Computed values

r²SCAN gives SrMg2WN4 [Pmn21] a position of the strongest infrared absorption band of 757 cm⁻¹, an intensity of the strongest IR band of 1975 km/mol, a total IR intensity of 7724 km/mol and a wavenumber of the highest-lying longitudinal polar phonon of 935 cm⁻¹. r2SCAN+rVV10 gives InZrSe2 [No. 12] an unscreened intraband plasma energy of 3.95 eV, a minimum unscreened ħω_p over polarizations of 1.92 eV, a lowest-energy plasmon of 17.23 eV, a solar-weighted absorptance of an optically thick sample of 56 %, a visible light transmission (VLT) through a 10 nm film of 38 % and a width of the hyperbolic region of 0.48 eV. r²SCAN predicts that a (112) slab of YNbN2 [No. 62] has a γ_surf of 1.69 J m-2. r2SCAN+rVV10 predicts that BaBi4O6Br2 [No. 139] has a threshold photon energy ħω_ib for interband absorption of 1.76 eV, a solar-weighted absorptance of an optically thick sample of 80 %, a visible light transmission (VLT) through a 10 nm film of 80 %, a width of the hyperbolic region of 0.06 eV and a ⟨ε2^inter⟩ (800–2500 nm) of 0.60. r2SCAN-L gives HfRhNiSn [No. 216] an average volume per atom of 16.3 Å³/atom. r²SCAN predicts that Sr2AgGa3 [No. 25] has a dNN(Ga–Ga) of 2.53 Å, a NN Ag–Ga separation of 2.62 Å, a NN Sr–Ga separation of 3.39 Å and a NN Sr–Ag separation of 3.40 Å. PET-OMAD-S (machine-learned potential) predicts that HfPtCuZn [No. 216] has a longitudinal sound velocity vl (polycrystalline) of 3.702 km/s, an aggregate shear-wave velocity VS of 1.194 km/s and a Debye temperature ΘD from the average sound velocity of 163.4 K. r²SCAN predicts that Sc2Te [Immm] has a largest local spin moment inside an integration sphere of 0.34 μ_B.